First-principles data

Task: estimate the r²SCAN result for calcite-type ScBO3 [R-3c].
Answer: Frohlich binding (hole) 377 meV and Frohlich binding (electron) 269 meV

Q: What does r²SCAN give for the barium gallium tin hydride BaGaSnH [P3m1]?
A: The hole mass (in the ab plane) is 0.14 m_e and the hole mass (along c) is 0.89 m_e.

Task: estimate the r²SCAN result for CaSc(BO3)2 [R-3].
Answer: shear modulus 47.8 GPa, Young's modulus 125 GPa, Poisson ratio 0.31, density 2.98 g/cm³, hydrostatic bulk modulus 105 GPa and universal anisotropy index 1.2

Task: estimate the r²SCAN+rVV10 result for amorphous 36.1Al2O3·29.9BaO·17.7HfO2·16.3SrO (remark: a learned potential made the glass).
Answer: harmonic heat capacity (100 K) 0.189 J/(g K), harmonic heat capacity (150 K) 0.273 J/(g K), harmonic heat capacity (200 K) 0.340 J/(g K), harmonic heat capacity (250 K) 0.393 J/(g K), harmonic heat capacity (300 K) 0.433 J/(g K) and harmonic heat capacity (400 K) 0.487 J/(g K)

Task: estimate the GGA-PBEsol result for N-Nb2O5 [C2/m] (+2% biaxial strain in the (001) plane).
Answer: mean electron effective mass 0.76 m_e
Measurements on unstrained Nb2O5 (phase not stated) find an electron mass of 3 m_e (density-of-states).

Task: estimate the r²SCAN result for Sr7Sn3N2 [Cmmm].
Answer: states at Fermi level with spin-orbit coupling 0.13 per eV per atom

Task: estimate the PET-OMat-S (machine-learned potential) result for Li2BaSrBi2 [P-3m1].
Answer: bulk modulus 26 GPa

Q: What does r²SCAN+rVV10 give for the francium indium bromide FrIn4Br5 [C2/m]?
A: The volume is 37.7 Å³/atom.

Q: What does r²SCAN give for the aluminum niobium oxide AlNbO4 [P2/c] (600 K)?
A: The lattice thermal conductivity is 5.0 W/(m K), the isotopically pure lattice thermal conductivity is 5.0 W/(m K), the lattice thermal conductivity in 100 nm grains is 4.2 W/(m K), the lattice thermal diffusivity is 1.3 mm²/s, the isochoric heat capacity is 3.73 MJ/(m³ K) and the heat capacity weighted anharmonic linewidth percent of frequency is 3.7.

Q: What does HSE give for CsCdClBr2 [P21/m]?
A: The computed band gap is 4.35 eV.

Task: estimate the r²SCAN+rVV10 result for intermetallic Sr8IrAg2 [C2/m].
Answer: net spin moment (with spin-orbit coupling) 0.85 μB per formula unit

Q: What does r²SCAN+rVV10 give for CsNa2BSe3 [Pmmn]?
A: The electrons per atom (filled shells, Cs 5p) is 6.0, the band centre from the valence band top (filled shells, Cs 5p) is -8.45 eV, the electrons per atom (filled shells, B 2p) is 2.3, the electrons per atom (filled shells, Se 4p) is 4.8 and the band centre from the valence band top (filled shells, Se 4p) is -2.01 eV.

Q: What does r²SCAN give for LaPdGa3 [I4mm] (remark: metallic, and in good metals electrons carry most of the heat)?
A: The bulk over shear modulus is 2.28, the longitudinal sound speed is 4.35 km/s, the transverse sound speed is 2.29 km/s, the mean sound speed is 2.56 km/s, the Debye temperature is 281 K and the minimum lattice thermal conductivity is 0.67 W/(m K).

Task: estimate the r²SCAN result for the molybdenum phosphide MoP [Pnma].
Answer: interband ε2 (3 eV) 15 and interband ε2 (5 eV) 13

Q: What does r²SCAN with HSE06 band edges give for an In-on-Ta antisite (In_{Ta}) in double perovskite Ba2InTaO6 (remark: further charges may be stable)?
A: The zero phonon line (electron capture at charge 0) is 4.80 eV, the relaxation energy (electron capture at charge 0) is 3.85 eV, the mean phonon energy (electron capture at charge 0) is 64 meV, the lower bound on the Huang Rhys factor (electron capture at charge 0) is 60.3 and the classical barrier to nonradiative capture (electron capture at charge 0) is 0.06 eV.

Q: What does r²SCAN give for Sc2HfIr3 [Cmmm]?
A: The nearest neighbours (Hf–Ir) is 2.78 Å and the nearest neighbours (Sc–Ir) is 2.81 Å.

Q: What does r²SCAN+rVV10 give for the lanthanum gallium bromide La10Ga5Br4 [I4/mcm]?
A: The mean Bader charge (La) is 1.14 e, the mean Bader charge (Ga) is -1.64 e and the mean Bader charge (Br) is -0.80 e.

Task: estimate the PET-MAD-S 1.6 (machine-learned potential) result for AgAlSTe [I212121].
Answer: lowest optical phonon at the zone centre (negative if imaginary) 12.18 cm⁻¹

Q: What does r²SCAN with HSE06 band edges give for an O vacancy defect (Vac_{O}) in Ba2ZnGe2O7 [P-421m] (Wyckoff position 4e (0.36, 0.86, 0.73), at the chemical potential limit most favorable to the defect) (remark: further charges may be stable)?
A: The formation energy with Fermi level at valence band top (charge +1) is -1.42 eV and the formation energy with Fermi level at valence band top (charge 0) is 0.47 eV.

Task: estimate the r²SCAN result for a (01-18)-oriented Sr2GaSbO6 surface [R-3].
Answer: surface energy 1.51 J/m2

Q: What does r²SCAN+rVV10 give for Sc2C(01-11) (P-3m1)/Li2ZrF6(10-10) (P-31m)?
A: The shortest distance across is 2.12 Å and the interface dipole is 0.94 eV.

Task: estimate the r²SCAN result for the copper vanadium oxide CuV2O6 [P-1].
Answer: elastic constant (C45) -2.5 GPa, elastic constant (C46) -5.6 GPa and elastic constant (C56) -0.6 GPa

Q: What does r²SCAN give for intermetallic RhZn2 [Cmcm] (remark: metallic, and in good metals electrons carry most of the heat)?
A: The bulk over shear modulus is 2.37, the longitudinal sound speed is 5.13 km/s, the transverse sound speed is 2.66 km/s, the mean sound speed is 2.98 km/s, the Debye temperature is 373 K and the minimum lattice thermal conductivity is 1.0 W/(m K).

Q: What does r²SCAN+rVV10 give for the (10-10) surface plane of erbium palladium silicide Er6Pd2Si [P-62m]?
A: The surface energy is 1.13 J/m2.

Q: What does PET-OMat (a learned potential that was trained on PBE), at its own relaxed structure and not DFT's give for C14 HfAl2?
A: The formation energy is -0.44 eV/atom.

Task: estimate the r²SCAN with HSE06 band edges result for Mg-site Cr (Cr_{Mg}) in MgZnSeS [R3m].
Answer: zero phonon line (electron capture at charge +1) 2.11 eV, relaxation energy (electron capture at charge +1) 0.45 eV, mean phonon energy (electron capture at charge +1) 36 meV, lower bound on the Huang Rhys factor (electron capture at charge +1) 12.5, classical barrier to nonradiative capture (electron capture at charge +1) 1.55 eV and emission peak if radiative (electron capture at charge +1) 1.67 eV

Task: estimate the r²SCAN result for the (101) surface plane of cerium ruthenium silicide CeRu2Si2 [I4/mmm] (Si termination above Ru).
Answer: work function 4.69 eV

Q: What does GGA-PBEsol give for Na3C6S [Immm]?
A: The net magnetic moment is 0.00 μB/atom.

Task: estimate the r²SCAN+U+rVV10 result for C14H18Co2N2O14 [P-1].
Answer: energy above hull 139 meV/atom and density 2.03 g/cm³

Q: What does MACE-MPA-0 (machine-learned potential) give for intermetallic LaCePt2In6 [Amm2]?
A: The volume is 25.0 Å³/atom.

Q: What does r²SCAN+rVV10 with HSE06 band edges give for Br on S's site in AgScP2S6 [P-31c] (remark: further charges may be stable)?
A: The zero phonon line (hole capture at charge -1) is 1.56 eV, the relaxation energy (hole capture at charge -1) is 0.73 eV, the mean phonon energy (hole capture at charge -1) is 24 meV, the classical barrier to nonradiative capture (hole capture at charge -1) is 0.23 eV, the emission peak if radiative (hole capture at charge -1) is 0.83 eV and the emission width at 300 K (hole capture at charge -1) is 0.47 eV.

Task: estimate the r²SCAN+rVV10 result for C11H15CrN2O10 [C2/c].
Answer: net magnetic moment 0.00 μB/atom